Computed values

compound, symmetry, experiment, method, result
Au2BaH, P-6m2, -, r2SCAN meta-GGA, mass per unit volume 9.97 g/cm³; cohesive energy 3.43 eV atom⁻¹; density of states at the Fermi level 0.176 per eV per atom
BaLa2Se6Th, Pmc21, -, r2SCAN+rVV10, mass per unit volume 6.38 g/cm³; E_hull (compound itself excluded from the hull) 37 meV atom⁻¹; cohesive energy 5.59 eV atom⁻¹
Cs2EuF6, I4/mmm, -, r2SCAN meta-GGA, mass per unit volume 4.37 g/cm³; cohesive energy 4.06 eV atom⁻¹
Br9Tl3W2, P-3m1, -, r2SCAN+rVV10, mass per unit volume 6.75 g/cm³; cohesive energy 3.27 eV atom⁻¹
B3Re6W, P63mc, -, r2SCAN meta-GGA, mass per unit volume 18.42 g/cm³; E_hull (compound itself excluded from the hull) 8 meV atom⁻¹; cohesive energy 7.43 eV atom⁻¹; density of states at the Fermi level 0.50 per eV per atom
rock-salt GeTh, -, density 9.17 g/cm³ (theoretical), r2SCAN meta-GGA, mass per unit volume 8.95 g/cm³; E_hull (compound itself excluded from the hull) -155 meV atom⁻¹; cohesive energy 5.82 eV atom⁻¹; density of states at the Fermi level 0.24 per eV per atom
HfSeS, R3m, -, DFT (PBE), mass per unit volume 5.62 g/cm³; E_hull (compound itself excluded from the hull) 1 meV atom⁻¹; cohesive energy 5.49 eV atom⁻¹
Cd4STe3, Cm, -, DFT (PBEsol), mass per unit volume 5.664 g/cm³; mean nearest-neighbour distance 2.673 angstrom; unit cell dimension a 16.55 angstrom; unit cell dimension b 4.477 angstrom; lattice constant c 7.730 angstrom; cell angle beta (conventional cell) 117.8 °